Simulation summary

Compound & Symmetry & Case & Functional & Heat of solution of Cu [eV] & Heat of solution of Cu at saturation [eV] & Change of volume by one atom of Cu [Å³] & Excess of the heat at saturation over that from the element [eV] \\
\hline
ZrTaC2 & P63/mmc & dilute Cu solute & DFT-r2SCAN & 2.09 & 2.09 & 9.3 & 0.00 \\